At the r2SCAN+rVV10 level, BaMgBiSb (space group I4/mmm) (remark: metallic, and in good metals electrons carry most of the heat) shows a bulk over shear modulus of 1.36, a longitudinal sound speed of 3.44 km/s, a transverse sound speed of 2.10 km/s, a mean sound speed of 2.32 km/s, a Debye temperature of 215 K and a minimum lattice thermal conductivity of 0.41 W/(m K).
According to r²SCAN, Ir2InB (space group Imm2) has a plasma frequency of 4.66 eV, a rms Fermi velocity of 6.07 ×10⁵ m/s, a resistivity times mean free path of 14.2 ×10⁻¹⁶ Ω m², a lowest plasma frequency of 3.54 eV, a highest plasma frequency of 6.06 eV and a resistivity times mean free path along best axis of 8.39 ×10⁻¹⁶ Ω m².